DFT results

trigonal MgMoF₆ (space group P3̄1c, #163); r2SCAN+U; conduction-band density-of-states effective mass: 36 m_0; 300 K effective density of conduction-band states NC: 5.4e+21 cm^-3; ΔE to next CB (same spin): 1.14 eV; effective mass of holes: 42 m_0; mdh*: 40 m_0; effective valence band density of states (300 K): 6.4e+21 cm^-3
hexagonal argentous fluoride (space group P6̄m2, #187); r²SCAN; conduction-band density-of-states effective mass: 0.39 m_0; 300 K effective density of conduction-band states NC: 6.1e+18 cm^-3; effective mass of holes: 2.8 m_0; mdh*: 7.5 m_0; effective valence band density of states (300 K): 5.1e+20 cm^-3; splitting of the top two valence bands: 0.37 eV
triclinic C₁₄H₁₂N₄O₃ (space group P1̄, #2); r2SCAN+rVV10; conduction-band density-of-states effective mass: 9.2 m_0; 300 K effective density of conduction-band states NC: 7e+20 cm^-3; energy separation to the next conduction band: 0.14 eV; effective mass of holes: 6.9 m_0; mdh*: 5.8 m_0; effective valence band density of states (300 K): 3.5e+20 cm^-3
Ca2Sb2S5 (space group P21/c); r2SCAN+rVV10; conduction-band density-of-states effective mass: 2.4 m_0; 300 K effective density of conduction-band states NC: 9.4e+19 cm^-3; energy separation to the next conduction band: 0.00 eV; effective mass of holes: 0.44 m_0; mdh*: 1.4 m_0; effective valence band density of states (300 K): 4.3e+19 cm^-3
monoclinic MnFe₂(PO₄)₃ (space group C2/c, #15); r2SCAN+U; conduction-band density-of-states effective mass: 7.8 m_0; 300 K effective density of conduction-band states NC: 5.4e+20 cm^-3; ΔE to next CB (same spin): 0.01 eV; energy of the opposite-spin conduction band minimum above the CBM: 1.71 eV; effective mass of holes: 4.6 m_0; mdh*: 2.6 m_0
orthorhombic KBa₄(BO₃)₃ (space group Ama2, #40); r²SCAN; conduction-band density-of-states effective mass: 0.58 m_0; 300 K effective density of conduction-band states NC: 1.1e+19 cm^-3; energy separation to the next conduction band: 0.62 eV; effective mass of holes: 8.7 m_0; mdh*: 5.7 m_0; effective valence band density of states (300 K): 3.4e+20 cm^-3
trigonal ZnMnSe₂ (space group P3m1, #156); r²SCAN; conduction-band density-of-states effective mass: 0.21 m_0; 300 K effective density of conduction-band states NC: 2.4e+18 cm^-3; ΔE to next CB (same spin): 0.45 eV; effective mass of holes: 2.5 m_0; mdh*: 3.7 m_0; effective valence band density of states (300 K): 1.8e+20 cm^-3
orthorhombic SrPdO₃ (space group Pnma, #62); r²SCAN; conduction-band density-of-states effective mass: 8.0 m_0; 300 K effective density of conduction-band states NC: 5.7e+20 cm^-3; energy separation to the next conduction band: 0.00 eV; effective mass of holes: 3.1 m_0; mdh*: 8.3 m_0; effective valence band density of states (300 K): 6.1e+20 cm^-3
monoclinic Bi₂(SeO₃)₂(SeO₄) (space group C2/c, #15); r²SCAN; conduction-band density-of-states effective mass: 2.3 m_0; 300 K effective density of conduction-band states NC: 8.5e+19 cm^-3; energy separation to the next conduction band: 0.22 eV; effective mass of holes: 9.3 m_0; mdh*: 8.9 m_0; effective valence band density of states (300 K): 6.6e+20 cm^-3
triclinic C₁₂H₁₂F₁₂ (space group P1̄, #2); r2SCAN+rVV10; conduction-band density-of-states effective mass: 2.5 m_0; 300 K effective density of conduction-band states NC: 9.7e+19 cm^-3; energy separation to the next conduction band: 0.58 eV; effective mass of holes: 11 m_0; mdh*: 13 m_0; effective valence band density of states (300 K): 1.1e+21 cm^-3
tetragonal Rb₂TlPuO₆ (space group I4/mmm, #139); r²SCAN; conduction-band density-of-states effective mass: 4.3 m_0; 300 K effective density of conduction-band states NC: 2.3e+20 cm^-3; ΔE to next CB (same spin): 0.23 eV; effective mass of holes: 2.9 m_0; mdh*: 6.1 m_0; effective valence band density of states (300 K): 3.7e+20 cm^-3
monoclinic NaSn₂VBr₈ (space group P2/m, #10); r2SCAN+U+rVV10; conduction-band density-of-states effective mass: 6.0 m_0; 300 K effective density of conduction-band states NC: 3.6e+20 cm^-3; ΔE to next CB (same spin): 0.98 eV; effective mass of holes: 0.96 m_0; mdh*: 1.2 m_0; effective valence band density of states (300 K): 3.4e+19 cm^-3
triclinic C₆H₈N₂O₂ (space group P1̄, #2); r2SCAN+rVV10; conduction-band density-of-states effective mass: 7.9 m_0; 300 K effective density of conduction-band states NC: 5.6e+20 cm^-3; energy separation to the next conduction band: 0.03 eV; effective mass of holes: 4.3 m_0; mdh*: 5.2 m_0; effective valence band density of states (300 K): 3e+20 cm^-3
tetragonal Ga₃Sn₅F₁₉ (space group I4cm, #108); r²SCAN; conduction-band density-of-states effective mass: 2.6 m_0; 300 K effective density of conduction-band states NC: 1.1e+20 cm^-3; energy separation to the next conduction band: 0.00 eV; effective mass of holes: 4.8 m_0; mdh*: 7.1 m_0; effective valence band density of states (300 K): 4.7e+20 cm^-3
ramsdellite manganese(IV) oxide (space group Pnma, #62); r2SCAN+U; conduction-band density-of-states effective mass: 3.9 m_0; 300 K effective density of conduction-band states NC: 1.9e+20 cm^-3; ΔE to next CB (same spin): 0.35 eV; effective mass of holes: 3.7 m_0; mdh*: 3.4 m_0; effective valence band density of states (300 K): 1.6e+20 cm^-3
rhombohedral Ce₄Si₃S₁₂ (space group R3c, #161); r²SCAN; conduction-band density-of-states effective mass: 18 m_0; 300 K effective density of conduction-band states NC: 1.8e+21 cm^-3; ΔE to next CB (same spin): 0.00 eV; energy of the opposite-spin conduction band minimum above the CBM: 0.59 eV; effective mass of holes: 45 m_0; mdh*: 11 m_0
monoclinic BaMgSbF₇ (space group P2₁/c, #14); r²SCAN; conduction-band density-of-states effective mass: 2.2 m_0; 300 K effective density of conduction-band states NC: 8.4e+19 cm^-3; energy separation to the next conduction band: 0.14 eV; effective mass of holes: 10 m_0; mdh*: 9.3 m_0; effective valence band density of states (300 K): 7.1e+20 cm^-3
monoclinic AgSeCl₅ (space group C2/c, #15); r2SCAN+rVV10; conduction-band density-of-states effective mass: 5.0 m_0; 300 K effective density of conduction-band states NC: 2.8e+20 cm^-3; energy separation to the next conduction band: 0.10 eV; effective mass of holes: 1.4 m_0; mdh*: 3.2 m_0; effective valence band density of states (300 K): 1.4e+20 cm^-3
Rb2RaCd2O4 (space group C2/m); r²SCAN; conduction-band density-of-states effective mass: 0.43 m_0; 300 K effective density of conduction-band states NC: 7e+18 cm^-3; energy separation to the next conduction band: 2.48 eV; effective mass of holes: 3.7 m_0; mdh*: 6.1 m_0; effective valence band density of states (300 K): 3.8e+20 cm^-3
monoclinic C₄H₅O₃F₃ (space group C2, #5); r2SCAN+rVV10; conduction-band density-of-states effective mass: 15 m_0; 300 K effective density of conduction-band states NC: 1.5e+21 cm^-3; energy separation to the next conduction band: 0.11 eV; effective mass of holes: 11 m_0; mdh*: 13 m_0; effective valence band density of states (300 K): 1.2e+21 cm^-3
monoclinic BaNiAtO₆ (space group C2, #5); r2SCAN+U; conduction-band density-of-states effective mass: 2.5 m_0; 300 K effective density of conduction-band states NC: 9.8e+19 cm^-3; ΔE to next CB (same spin): 0.57 eV; energy of the opposite-spin conduction band minimum above the CBM: 0.23 eV; effective mass of holes: 5.8 m_0; mdh*: 4.2 m_0
C13H23ClO (space group P21); r2SCAN+rVV10; conduction-band density-of-states effective mass: 9.1 m_0; 300 K effective density of conduction-band states NC: 6.9e+20 cm^-3; energy separation to the next conduction band: 0.00 eV; effective mass of holes: 19 m_0; mdh*: 12 m_0; effective valence band density of states (300 K): 1.1e+21 cm^-3
cubic Ba₂GdAmO₆ (space group Fm3̄m, #225); r²SCAN; conduction-band density-of-states effective mass: 35 m_0; 300 K effective density of conduction-band states NC: 5.2e+21 cm^-3; ΔE to next CB (same spin): 0.00 eV; effective mass of holes: 4.7 m_0; mdh*: 5.7 m_0; effective valence band density of states (300 K): 3.4e+20 cm^-3
C12H10N10Zn (space group P-1); r2SCAN+rVV10; conduction-band density-of-states effective mass: 8.5 m_0; 300 K effective density of conduction-band states NC: 6.2e+20 cm^-3; energy separation to the next conduction band: 0.00 eV; effective mass of holes: 17 m_0; mdh*: 9.8 m_0; effective valence band density of states (300 K): 7.6e+20 cm^-3